r2SCAN+rVV10 with HSE06 band edges run on Fm-3m Li2Te(110) on Fm-3m BaS(100) finished: valence band offset Ev(film) − Ev(substrate) = 1.16 eV, conduction band offset Ec(film) − Ec(substrate) = 1.02 eV